At the HSE06 level, orthorhombic In3P2As (Pmn21) shows a volume of the conventional unit cell of 319.0 Å³ and a number of atoms in the cell of 12.
At the MACE-MPA-0 (machine-learned potential) level, VCrIr3Mn3 (P-6m2) shows a conventional cell volume of 103.2 Å³, a number of atoms in the cell of 8 and a volume per atom of 12.90 Å³.
At the r²SCAN level, monoclinic La4Zn5P (P21/m) shows a cell volume V of 986.0 Å³ and a number of atoms in the cell of 40.
At the PBEsol level, tetragonal Au5Cu4 (I4/mmm) shows a conventional cell volume of 263.0 Å³ and a number of formula units Z of 2.
At the r²SCAN level, WMnB2 (Amm2) shows a unit-cell volume (8 atoms) of 76.48 Å³.
According to r²SCAN, triclinic Sc4Hf3O12 (P-1) has a cell volume V of 441.2 Å³ and a number of formula units Z of 2.
According to PBEsol, tetragonal TiSiSb (P4/nmm) has a volume of the conventional unit cell of 105.0 Å³ and a number of atoms in the cell of 6.
At the PBE+D3(BJ) level, trigonal TaWS2Se2 (P3m1) shows a volume of the conventional unit cell of 115.8 Å³, a number of formula units Z of 1 and a volume per atom of 19.29 Å³.
At the r²SCAN+rVV10 level, tetragonal CdMnAl4Se8 (P-4) shows a cell volume V of 351.5 Å³ and a number of formula units Z of 1.
At the PBEsol+D3(BJ) level, zinc-blende mercuric selenide (F-43m) shows a volume of the unit cell of 224.8 Å³ and a number of formula units Z of 4.
According to r²SCAN+rVV10, monoclinic Mg3SnI4 (P21/m) has a unit cell volume (16 atoms) of 612.0 Å³ and a volume per atom of 38.25 Å³.
According to r²SCAN+rVV10, LiGa2IBr6 (P21) has a unit cell volume (Z = 2) of 678.6 Å³ and a volume per atom of 33.93 Å³.
At the PET-OMAD-S (machine-learned potential) level, otavite (CdCO3) (R-3c) shows a unit cell volume (hexagonal axes) of 343.0 Å³, a number of atoms in the cell of 30 and a volume per atom of 11.43 Å³.
At the PET-OMat-S (machine-learned potential) level, tetragonal LaPd4In2 (I4/mmm) shows a unit cell volume (14 atoms) of 276.4 Å³.
According to vdW-DF2, HfW2O8 (P-3m1) has a unit cell volume (11 atoms) of 190.5 Å³ and a volume per atom of 17.32 Å³.
At the PBE level, cubic LiMn2S4 (Fd-3m) shows a unit cell volume of 961.8 Å³ and a number of atoms in the cell of 56.